Computed values

Compound  Symmetry  Method  Result
YB₃O₆  Ibam  r2SCAN  elastic tensor component C44 115 GPa; elastic tensor component C55 29.3 GPa; elastic tensor component C66 32.7 GPa
BaZn2  C2/c  r2SCAN  elastic tensor component C46 0.3 GPa
Sr2MgIr2  Immm  r2SCAN  elastic tensor component C11 117 GPa; elastic tensor component C12 76.2 GPa; elastic tensor component C13 30.8 GPa; elastic tensor component C22 94.4 GPa; elastic tensor component C23 55.2 GPa; elastic tensor component C33 95.4 GPa
Ta₂Zn₃Al₃  Pmmm  r2SCAN  elastic tensor component C44 95.3 GPa; elastic tensor component C55 87.6 GPa; elastic tensor component C66 107 GPa
C₂₈H₁₈Cl₆  P1̄  r²SCAN+rVV10  elastic tensor component C11 18.2 GPa; elastic tensor component C12 9.9 GPa; elastic tensor component C13 10.3 GPa; elastic tensor component C22 13.5 GPa; elastic tensor component C23 7.8 GPa; elastic tensor component C33 23.6 GPa
Y3Au3Bi4  I-43d  r²SCAN+rVV10  elastic tensor component C11 130 GPa; elastic tensor component C12 56.3 GPa; elastic tensor component C44 40.6 GPa
La2CuGaSe5  Cmc21  r²SCAN+rVV10  elastic tensor component C44 25.1 GPa; elastic tensor component C55 34.3 GPa; elastic tensor component C66 35.0 GPa
Mg₁₄FeAlO₁₆  Pmmm  r²SCAN+U  elastic tensor component C11 306 GPa; elastic tensor component C12 102 GPa; elastic tensor component C13 98.4 GPa; elastic tensor component C22 299 GPa; elastic tensor component C23 98.3 GPa; elastic tensor component C33 304 GPa
V₂AuAl  I4/mmm  r2SCAN  elastic tensor component C11 167 GPa; elastic tensor component C12 155 GPa; elastic tensor component C13 89.8 GPa; elastic tensor component C33 282 GPa; elastic tensor component C44 112 GPa; elastic tensor component C66 112 GPa
Sc₅Pd₄Zn  P4/mmm  r2SCAN  elastic tensor component C11 156 GPa; elastic tensor component C12 87.1 GPa; elastic tensor component C13 97.8 GPa; elastic tensor component C33 125 GPa; elastic tensor component C44 44.0 GPa; elastic tensor component C66 51.2 GPa
La₃Au₄Sn₂  C2/m  r2SCAN  elastic tensor component C44 40.3 GPa; elastic tensor component C55 34.1 GPa; elastic tensor component C66 31.5 GPa; elastic tensor component C15 -14.0 GPa; elastic tensor component C25 -19.9 GPa; elastic tensor component C35 -17.2 GPa
CrPt2Al4  R-3m  r2SCAN  elastic tensor component C11 292 GPa; elastic tensor component C12 108 GPa; elastic tensor component C13 78.4 GPa; elastic tensor component C33 299 GPa; elastic tensor component C44 79.7 GPa; elastic tensor component C14 -14.9 GPa